Computed values

Crystal	Symmetry	Case	Method	E_b (isolated defects minus complex) for Sn_In⁺¹ + Sn_In⁺¹ ⇌ (Sn_In–Sn_In)⁺² [eV]
zinc-blende InP	F-43m	Sn on In's site next to Sn on In's site	r2SCAN	-0.28